Simulation summary

| compound | symmetry | theory | remark | result |
|---|---|---|---|---|
| NaBa2Cr4P4 | I4mm, #107 | r²SCAN+rVV10 | - | unit cell volume 455.8 Å³; number of atoms in the cell 22; volume per atom 20.72 Å³ |
| Mg2Mn12P7 | P-6, #174 | r2SCAN | - | unit cell volume (21 atoms) 279.3 Å³ |
| La3NbO7 | Cmcm | r2SCAN | - | unit cell volume (Z = 4) 657.2 Å³ |
| Cr8Rh | I4/mmm, #139 | r2SCAN | - | unit cell volume 237.6 Å³; number of atoms in the cell 18 |
| Sr3(BO3)2 | R-3c, #167 | r2SCAN | - | unit cell volume (hexagonal axes) 889.7 Å³; number of atoms in the cell 66 |
| BaMn2Sb2 | I4/mmm, #139 | MACE-MPA-0 (machine-learned potential) | not the ground state | unit cell volume 261.7 Å³; number of atoms in the cell 10; volume per atom 26.17 Å³ |
| MnP-type NiSi | - | r2SCAN | - | unit cell volume 95.17 Å³; number of formula units Z 4 |
| Y3Cu | P4/mmm, #123 | r2SCAN | - | unit cell volume 109.3 Å³; number of formula units Z 1; volume per atom 27.32 Å³ |